DFT results

CsRb$_{2}$PbBr$_{5}$ (space group Immm) was studied in r2SCAN+rVV10, where its cesium 5p occupation number per atom equals 6.0, its VBM-referenced center of mass of the occupied Cs 5p partial DOS equals -8.00 eV, its rubidium 4p occupation number per atom equals 6.0, its VBM-referenced center of mass of the occupied Rb 4p partial DOS equals -10.19 eV, its lead 6s occupation number per atom equals 2.0 and its VBM-referenced center of mass of the occupied Pb 6s partial DOS equals -6.52 eV.

K3PO4·7H2O (space group P21) was studied in r²SCAN, where its potassium 3p occupation number per atom equals 6.0, its VBM-referenced center of mass of the occupied K 3p partial DOS equals -11.37 eV, its hydrogen 1s occupation number per atom equals 0.4, its VBM-referenced center of mass of the occupied H 1s partial DOS equals -6.74 eV, its phosphorus 3p occupation number per atom equals 1.1 and its VBM-referenced center of mass of the occupied P 3p partial DOS equals -4.15 eV.

Within r2SCAN+rVV10, Cs$_{3}$Ag$_{2}$HgCl$_{9}$ (space group P$\bar{3}$m1) is found to have a chlorine 3p occupation number per atom of 5.6 and an occupied Cl 3p band center relative to the Fermi level of -2.26 eV.

C$_{18}$H$_{10}$FeN$_{4}$ (space group P$\bar{1}$) was studied in r2SCAN+rVV10, where its hydrogen 1s occupation number per atom equals 0.7 and its VBM-referenced center of mass of the occupied H 1s partial DOS equals -6.79 eV.

Within r²SCAN, HfTaCo (space group Fmmm) is found to have a hafnium 5d occupation number per atom of 3.1, an occupied Hf 5d band center relative to the Fermi level of -2.11 eV, a tantalum 5d occupation number per atom of 4.0, an occupied Ta 5d band center relative to the Fermi level of -1.98 eV, a cobalt 3d occupation number per atom of 7.9 and an occupied Co 3d band center relative to the Fermi level of -2.04 eV.

Within r²SCAN, La2YAu3 (space group Cmmm) is found to have a gold 5d occupation number per atom of 9.6 and an occupied Au 5d band center relative to the Fermi level of -4.95 eV.

Within r²SCAN, Pt$_{5}$SiBi (space group P4/mmm) is found to have a bismuth 6p occupation number per atom of 2.9 and an occupied Bi 6p band center relative to the Fermi level of -5.29 eV.

Within r²SCAN, Ag2ZnAlF7 (space group Imma) is found to have a silver 4d occupation number per atom of 10, a VBM-referenced center of mass of the occupied Ag 4d partial DOS of -0.90 eV, a zinc 3d occupation number per atom of 10, a VBM-referenced center of mass of the occupied Zn 3d partial DOS of -3.95 eV, an aluminum 3p occupation number per atom of 0.5 and a VBM-referenced center of mass of the occupied Al 3p partial DOS of -5.45 eV.

Co$_{7}$Sb$_{2}$O$_{12}$ (space group C2) was studied in r2SCAN+U, where its cobalt 3d occupation number per atom equals 7.2, its VBM-referenced center of mass of the occupied Co 3d partial DOS equals -3.15 eV, its antimony 5s occupation number per atom equals 0.7, its VBM-referenced center of mass of the occupied Sb 5s partial DOS equals -9.64 eV, its antimony 5p occupation number per atom equals 1.1 and its VBM-referenced center of mass of the occupied Sb 5p partial DOS equals -6.55 eV.

Fr$_{2}$PdF$_{4}$ (space group P4/mmm) was studied in r²SCAN, where its palladium 4d occupation number per atom equals 8.4, its VBM-referenced center of mass of the occupied Pd 4d partial DOS equals -1.27 eV, its fluorine 2p occupation number per atom equals 5.7 and its VBM-referenced center of mass of the occupied F 2p partial DOS equals -3.45 eV.

Nd$_{3}$Cu$_{4}$Ge$_{4}$ (space group Immm) was studied in r²SCAN, where its germanium 4p occupation number per atom equals 3.2 and its occupied Ge 4p band center relative to the Fermi level equals -2.53 eV.

La$_{2}$Ir$_{4}$GaSi$_{3}$ (space group P$\bar{4}$m2) was studied in r²SCAN, where its lanthanum 5d occupation number per atom equals 2.2, its occupied La 5d band center relative to the Fermi level equals -3.07 eV, its lanthanum 4f occupation number per atom equals 0.2, its occupied La 4f band center relative to the Fermi level equals -2.18 eV, its iridium 5d occupation number per atom equals 8.1 and its occupied Ir 5d band center relative to the Fermi level equals -3.20 eV.

C$_{8}$H$_{7}$I$_{2}$NS$_{2}$ (space group Pna2$_{1}$) was studied in r2SCAN+rVV10, where its carbon 2p occupation number per atom equals 2.8, its VBM-referenced center of mass of the occupied C 2p partial DOS equals -5.73 eV, its hydrogen 1s occupation number per atom equals 0.7, its VBM-referenced center of mass of the occupied H 1s partial DOS equals -6.31 eV, its nitrogen 2p occupation number per atom equals 3.0 and its VBM-referenced center of mass of the occupied N 2p partial DOS equals -6.92 eV.

Within r²SCAN, Sr$_{4}$Rh$_{2}$ZrO$_{9}$ (space group P321) is found to have a rhodium 4d occupation number per atom of 7.3, a VBM-referenced center of mass of the occupied Rh 4d partial DOS of -2.60 eV, a zirconium 4d occupation number per atom of 1.9, a VBM-referenced center of mass of the occupied Zr 4d partial DOS of -4.16 eV, an oxygen 2p occupation number per atom of 5.1 and a VBM-referenced center of mass of the occupied O 2p partial DOS of -3.48 eV.

Rh$_{2}$ZrGe (space group Cmcm) was studied in r²SCAN, where its rhodium 4d occupation number per atom equals 8.3, its occupied Rh 4d band center relative to the Fermi level equals -2.62 eV, its zirconium 4d occupation number per atom equals 2.9, its occupied Zr 4d band center relative to the Fermi level equals -2.53 eV, its germanium 4s occupation number per atom equals 1.4 and its occupied Ge 4s band center relative to the Fermi level equals -9.54 eV.

CsCrUO$_{6}$(OH)·H$_{2}$O (space group P2$_{1}$/c) was studied in r²SCAN, where its cesium 5p occupation number per atom equals 6.0, its VBM-referenced center of mass of the occupied Cs 5p partial DOS equals -5.44 eV, its chromium 3d occupation number per atom equals 3.9, its VBM-referenced center of mass of the occupied Cr 3d partial DOS equals -3.69 eV, its uranium 6d occupation number per atom equals 1.6 and its VBM-referenced center of mass of the occupied U 6d partial DOS equals -3.08 eV.

Within r2SCAN+U, Li$_{2}$Ni$_{3}$TeO$_{8}$ (space group C2/m) is found to have an oxygen 2p occupation number per atom of 5.1 and a VBM-referenced center of mass of the occupied O 2p partial DOS of -3.63 eV.

Within r²SCAN, V$_{6}$NiIr$_{5}$ (space group P2/m) is found to have a vanadium 3d occupation number per atom of 3.9, an occupied V 3d band center relative to the Fermi level of -2.16 eV, a nickel 3d occupation number per atom of 8.8, an occupied Ni 3d band center relative to the Fermi level of -2.20 eV, an iridium 5d occupation number per atom of 7.9 and an occupied Ir 5d band center relative to the Fermi level of -3.63 eV.

Mg3Zr2TiN6 (space group C2/m) was studied in r²SCAN, where its zirconium 4d occupation number per atom equals 2.1, its VBM-referenced center of mass of the occupied Zr 4d partial DOS equals -3.31 eV, its titanium 3d occupation number per atom equals 2.2, its VBM-referenced center of mass of the occupied Ti 3d partial DOS equals -3.02 eV, its nitrogen 2p occupation number per atom equals 4.5 and its VBM-referenced center of mass of the occupied N 2p partial DOS equals -2.54 eV.

CsRbCdI$_{4}$ (space group P2$_{1}$/m) was studied in r2SCAN+rVV10, where its iodine 5p occupation number per atom equals 5.6 and its VBM-referenced center of mass of the occupied I 5p partial DOS equals -1.14 eV.

Mg2ScPaN4 (space group P2/m) was studied in r²SCAN, where its scandium 3d occupation number per atom equals 1.4, its VBM-referenced center of mass of the occupied Sc 3d partial DOS equals -2.54 eV, its protactinium 6d occupation number per atom equals 2.0, its VBM-referenced center of mass of the occupied Pa 6d partial DOS equals -3.42 eV, its protactinium 5f occupation number per atom equals 1.7 and its VBM-referenced center of mass of the occupied Pa 5f partial DOS equals -1.88 eV.

C28H24N2O4S4 (space group P-1) was studied in r2SCAN+rVV10, where its carbon 2p occupation number per atom equals 2.7, its VBM-referenced center of mass of the occupied C 2p partial DOS equals -5.61 eV, its hydrogen 1s occupation number per atom equals 0.7, its VBM-referenced center of mass of the occupied H 1s partial DOS equals -5.82 eV, its oxygen 2p occupation number per atom equals 4.6 and its VBM-referenced center of mass of the occupied O 2p partial DOS equals -4.33 eV.

Within r2SCAN+rVV10, La$_{3}$BiN (space group P$\bar{1}$) is found to have a bismuth 6p occupation number per atom of 3.6, an occupied Bi 6p band center relative to the Fermi level of -2.44 eV, a nitrogen 2p occupation number per atom of 3.8 and an occupied N 2p band center relative to the Fermi level of -3.35 eV.

CaSbSe$_{2}$F (space group P4/nmm) was studied in r2SCAN+rVV10, where its fluorine 2p occupation number per atom equals 5.8 and its occupied F 2p band center relative to the Fermi level equals -6.23 eV.